Computed values

MgCu2Ga (P63/mmc)
functional: r²SCAN
remark: metallic, and in good metals electrons carry most of the heat
bulk over shear modulus: 1.65
longitudinal sound speed: 5.30 km/s
transverse sound speed: 3.07 km/s
mean sound speed: 3.41 km/s
Debye temperature: 414 K
minimum lattice thermal conductivity: 1.1 W/(m K)

rhombohedral Ba3LaRhO6 (R-3c)
functional: r²SCAN
bulk over shear modulus: 2.09
longitudinal sound speed: 5.00 km/s
transverse sound speed: 2.70 km/s
mean sound speed: 3.02 km/s
Debye temperature: 351 K
minimum lattice thermal conductivity: 0.88 W/(m K)